compound	symmetry	functional	optical reflectivity R at 450 nm [%]	optical reflectivity R at 550 nm [%]	optical reflectivity R at 633 nm [%]	optical reflectivity R at 650 nm [%]
Hf3Ta2Ge3	P63/mcm, #193	r²SCAN	50	54	54	53